formula  space group  system  method  result
monoclinic Be₂Sn₂P₃Sb  C2  constrained to the Be₂Sn₂P₃As lattice  r²SCAN  θD from the mean sound velocity 398.1 K
Co3PtGe4  C2/m  on the lattice of Co3NiGe4  r²SCAN  θD from the mean sound velocity 412.4 K
tetragonal MgCdPbHgSe₄  I4̄  -  PBEsol  θD from the mean sound velocity 98.83 K; reciprocal of the direction-averaged inverse hole effective mass 0.892 m0
tetragonal NbWMo₂  P4/mmm  -  PBEsol  θD from the mean sound velocity 414.0 K
tetragonal AuPbSeF  P4/nmm  -  PBEsol  θD from the mean sound velocity 189.3 K
tetragonal Nb₂Al  I4/mmm  -  PBEsol  θD from the mean sound velocity 369.3 K
monoclinic AgGa₂S₃I  Cm  -  r²SCAN  θD from the mean sound velocity 229.6 K
orthorhombic CuH₂OCl  Pmma  -  r²SCAN  θD from the mean sound velocity 193.3 K
orthorhombic ZrSn₃O₈  Pmmm  -  r²SCAN  θD from the mean sound velocity 559.8 K
CsKZn2As2  P-3m1  -  r²SCAN  θD from the mean sound velocity 256.1 K
Ga3PAsSb  Cm  -  SevenNet-0 (machine-learned potential)  θD from the mean sound velocity 239.7 K
double perovskite La₂CoPtO₆  -  -  r²SCAN  θD from the mean sound velocity 354.2 K